Calculations on CaTiO2Se (Pmm2) with DFT-r2SCAN yield a volume of the conventional unit cell (5 atoms) of 81.77 Å³.

With MACE-MPA-0 (machine-learned potential), we obtain for Cu2CoGaSe4 (I-42m) a unit cell volume (16 atoms) of 346.5 Å³.

With DFT-r2SCAN, we obtain for Sn7Ge4Pb (P3m1) a unit cell volume of 378.0 Å³ and a number of atoms in the cell of 12.

Calculations on Pm5Re2O12 (C2/m) with DFT-r2SCAN yield a volume of the unit cell of 539.2 Å³, a number of atoms in the cell of 38 and a volume per atom of 14.19 Å³.

With DFT-r2SCAN, we obtain for RbLaS2 (P6_3/mmc) a cell volume (Z = 2) of 246.7 Å³.

With DFT (LDA), we obtain for Rh2VAl (Fm-3m) a volume of the unit cell (16 atoms) of 209.9 Å³.

Calculations on wurtzite magnesium selenide with DFT-r2SCAN yield a volume of the unit cell (Z = 2) of 105.2 Å³.

With DFT-r2SCAN, we obtain for Hf3GeSi2O12 (C2/c) a conventional cell volume of 715.0 Å³ and a number of formula units Z of 4.

With rVV10, we obtain for Ga2B2N3P (Pmm2) a unit cell volume (8 atoms) of 112.2 Å³.

Calculations on cubic perovskite calcium titanate with DFT (LDA) yield a cell volume V of 55.05 Å³, a number of atoms in the cell of 5 and a volume per atom of 11.01 Å³.

With HSEsol, we obtain for Ba3MgGeAs4 (C2) a volume of the conventional unit cell of 1085 Å³, a number of formula units Z of 4 and a volume per atom of 30.15 Å³.

Calculations on HfSi6 (Cmcm) with DFT-r2SCAN yield a unit cell volume of 2645 Å³, a number of formula units Z of 20 and a volume per atom of 18.89 Å³.

Calculations on Bi2Ge3Se6 (P2_1/m) with r²SCAN+D4 yield a volume of the unit cell of 580.8 Å³, a number of atoms in the cell of 22 and a volume per atom of 26.40 Å³.

With PET-OMat-S (machine-learned potential), we obtain for CoNiIn12 (I4/mmm) a volume of the unit cell of 675.5 Å³, a number of atoms in the cell of 28 and a volume per atom of 24.12 Å³.

Calculations on ScB5N6 (Amm2) with PBE+D3(BJ) yield a cell volume (24 atoms) of 240.4 Å³.

With PET-OMat-S (machine-learned potential), we obtain for ReSb4 (P-1) a unit cell volume (Z = 2) of 270.7 Å³.